First-principles data

HSE06 run on lanthanum zirconium oxide (La2Zr2O7) (C2/m), lanthanum-on-zirconium antisite defect finished: (+/2+) CTL above the VBM = 0.81 eV, (+/2+) CTL below the CBM = 4.83 eV, (−/+) CTL above the VBM = 1.20 eV, (−/+) CTL below the CBM = 4.44 eV
r2SCAN with hybrid band edges run on amorphous CaMgO2 deposited on ML MoS2 (remark: a learned potential made the glass; this method failed its lab check) finished: CBO (CaMgO2 relative to MoS2) = 3.368 eV, VBO (hole barrier) = -0.182 eV
r2SCAN + spin-orbit coupling run on CoRh4ZnGa2 (P4/mmm) finished: spin contribution to the magnetization = 0.36 T
r²SCAN run on Hf4SnPN2 (P-6m2) finished: average Hf Bader charge = 1.68 e, average Sn Bader charge = -1.06 e, average P Bader charge = -1.65 e, average N Bader charge = -2.01 e